Calculations on KRh2As2 (space group I4/mmm) with r²SCAN yield a mean force-constant self-term for K of 28 N/m, a mean force-constant self-term for Rh of 217 N/m and a mean force-constant self-term for As of 167 N/m.
With r²SCAN, we obtain for tetragonal LaOF (space group P4/nmm) a mean force-constant self-term for La of 212 N/m, a mean force-constant self-term for O of 145 N/m and a mean force-constant self-term for F of 64 N/m.